| Formula | Space group | Case | Functional | Maximum distance from As to its first-shell neighbors [Å] | Mean strain normal to the load axis [%] |
|---|---|---|---|---|---|
| InAl₂As₃ | Imm2, orthorhombic | ε_[001] = +2%, uniaxial | DFT (PBEsol) | 2.643 | -0.664 |